DFT results

Calculations on ordered Mg0.25Hg0.25Zn0.5Se (P3m1, trigonal) with DFT (PBEsol) yield a cell volume (8 atoms) of 198.7 Å³ and a volume per atom of 24.83 Å³.

Calculations on CGeSi3 (Imm2, orthorhombic) with DFT (r2SCAN) yield a cell volume of 318.3 Å³ and a number of formula units Z of 4.

With DFT (PBEsol), we obtain for PtSn2ZrS8 (C2/m, monoclinic) a cell volume (24 atoms) of 532.9 Å³.

With DFT (r2SCAN), we obtain for PdCa9 (P63/mcm, hexagonal) a cell volume of 804.0 Å³ and a number of formula units Z of 2.

Calculations on InCu (Pm-3m, cubic) with SCAN yield a cell volume of 33.58 Å³, a number of formula units Z of 1 and a volume per atom of 16.79 Å³.

Calculations on In3NAs2 (P3m1, trigonal) with SevenNet-0 (machine-learned potential) yield a cell volume (6 atoms) of 147.5 Å³.

Calculations on Hf2ZrCN2 (Pm) with PET-OMat-S (machine-learned potential) yield a cell volume of 145.5 Å³ and a number of formula units Z of 2.

Calculations on TaYN2O (Pnma, orthorhombic) with hybrid DFT (HSE06) yield a cell volume (20 atoms) of 243.3 Å³.

Calculations on Pb4V2O21Se6 (Fdd2, orthorhombic) with MS2 yield a cell volume of 4044 Å³ and a number of atoms in the cell of 264.

Calculations on ZnIn2SnP4 (I-4) with r²SCAN+rVV10 yield a cell volume (Z = 2) of 381.9 Å³ and a volume per atom of 23.87 Å³.

Calculations on ZrHf3N3 (I-43m, cubic) with DFT (r2SCAN) yield a cell volume (Z = 8) of 749.3 Å³.

Calculations on FeLa2Te4 (I-4m2, tetragonal) with r²SCAN+rVV10 yield a cell volume of 467.0 Å³ and a number of formula units Z of 2.